First-principles data

With r²SCAN, we obtain for Ca$_{3}$Ga$_{2}$P$_{4}$ [Pnnm] (at 300 K) a lattice thermal conductivity along the a axis of 2.4 W/(m·K), a lattice thermal conductivity κ$_{l}$ in the b direction of 2.6 W/(m·K) and a κ$_{L}$ along c of 5.8 W/(m·K).

Calculations on yttrium thiophosphate [I4$_{1}$/acd] (at 300 K) with r²SCAN yield a phonon thermal conductivity of 1.6 W/(m·K), a phonon thermal conductivity of the isotopically pure crystal of 1.6 W/(m·K), a lattice thermal conductivity including grain-boundary scattering (100 nm grains) of 1.1 W/(m·K), a lattice component of thermal diffusivity of 1.1 mm²/s, a C$_{V}$ of 1.55 MJ/(m³ K) and a heat-capacity-weighted anharmonic phonon linewidth as a percentage of frequency of 3.2.

Calculations on Ti3P-type Nb3Si [P42/n] (at 600 K) with r²SCAN (remark: metallic, and in good metals electrons carry most of the heat; by PBEsol, their part is 6.6 W/(m K) at 300 K; the lattice part leaves out scattering by electrons, so may be too high) yield a phonon thermal conductivity of 5.2 W/(m·K), a phonon thermal conductivity of the isotopically pure crystal of 5.2 W/(m·K), a lattice thermal conductivity including grain-boundary scattering (100 nm grains) of 3.6 W/(m·K), a lattice component of thermal diffusivity of 2.2 mm²/s, a C$_{V}$ of 2.37 MJ/(m³ K) and a heat-capacity-weighted anharmonic phonon linewidth as a percentage of frequency of 1.1.

With r²SCAN+U, we obtain for Zn$_{2}$MnTeO$_{6}$ [C2/c] (at 600 K) a phonon thermal conductivity of 4.3 W/(m·K), a phonon thermal conductivity of the isotopically pure crystal of 4.4 W/(m·K), a lattice thermal conductivity including grain-boundary scattering (100 nm grains) of 2.9 W/(m·K), a lattice component of thermal diffusivity of 1.3 mm²/s, a C$_{V}$ of 3.24 MJ/(m³ K) and a heat-capacity-weighted anharmonic phonon linewidth as a percentage of frequency of 4.2.